Calculations on Bi₂MnScO₆ (bismuth manganese scandium oxide) (C2/c) with r2SCAN+U yield a T_CW of 5.2 K.

With RPBE, we obtain for the (0 1 0) face of BaN₂Si (Cmce) an E_ads of CO (RPBE) of -0.45 eV, an E_ads of H₂O (RPBE) of -0.60 eV and a RPBE adsorption energy difference (CO minus H₂O) of 0.15 eV.

Calculations on GeN₄Y₂Zn (I-42m) with DFT-PBEsol yield a bulk modulus B_0 of 128 GPa.

Calculations on BiSc4Te2Se (P2/m) with DFT-r2SCAN yield a reflectivity for light of wavelength 450 nm of 33 %, a reflectivity for light of wavelength 550 nm of 30 %, a reflectivity for light of wavelength 633 nm of 34 % and a reflectivity for light of wavelength 650 nm of 34 %.

Calculations on a substitutional Cl impurity at the C site next to a substitutional vanadium impurity at the Si site in 4H-CSi (P6₃mc) with DFT-HSE06 yield a (0/-1) level relative to the valence band maximum of 2.80 eV and a (0/-1) level's depth below the conduction band minimum of 0.34 eV.

With r2SCAN+rVV10, we obtain for In₂SnTe₄ (indium tin telluride) (I-4) a density-of-states mass of conduction electrons of 0.31 m₀, a N_c at 300 K of 4.4e+18 per cm³, an energy separation to the next conduction band of 1.23 eV, an effective hole mass of 0.47 m₀, a valence-band density-of-states effective mass of 2.2 m₀ and an effective DOS N_v (T = 300 K) of 8.3e+19 per cm³.

Calculations on Sr₂Cu₃Ge₅ (strontium copper germanide) (Ibam) with DFT-r2SCAN yield a first-neighbor distance r(Cu–Ge) of 2.46 Å and a first-neighbor distance r(Sr–Ge) of 3.16 Å.

With DFT-HSE06, we obtain for Mg on Ti's site next to Nb on Ti's site in rutile TiO2 (P42/mnm) (remark: sensitive to the host's soft mode; the host may rearrange around Mg_Ti–Nb_Ti(+1)) a metastable (+1/0) level relative to the valence band maximum of 0.60 eV and a metastable (+1/0) level's depth below the conduction band minimum of 2.78 eV.

Calculations on Y3Zr2TaN6 (C2/m) with DFT-r2SCAN yield an occupation n_4d per Y atom of 1.7, an Y 4d-band center vs. E_F (occupied states) of -4.00 eV, an occupation n_4d per Zr atom of 2.3, a Zr 4d-band center vs. E_F (occupied states) of -4.26 eV, an occupation n_5d per Ta atom of 3.0 and a Ta 5d-band center vs. E_F (occupied states) of -4.43 eV.

With r2SCAN+rVV10 shifted to the HSE06 gap, we obtain for GeS (I4/m) a theoretical absorption onset relative to the band gap of 0.39 eV, an optical absorption edge at 10 μm⁻¹ (direct transitions only) of 2.62 eV, a direct absorption coefficient at 589 nm of 0.00 per μm and an ideal solar cell efficiency for a 0.5 μm thick absorber with direct absorption only of 13.7 %.

With DFT-r2SCAN, we obtain for the Zr-Ru-In compound Zr₄Ru₂In₅ (P2/m) a DOS at the Fermi level of 0.56 per eV per atom.

Calculations on the Co-Ir compound Co₂Ir (Cm) with DFT-r2SCAN yield a Fermi-level DOS including spin-orbit effects of 0.80 per eV per atom and a cohesive energy E_c including the spin-orbit interaction of 5.20 eV/atom.